According to r2SCAN+rVV10, antiperovskite AlSc₃C [Pm3̄m] has a volume of the unit cell (5 atoms) of 90.75 Å³.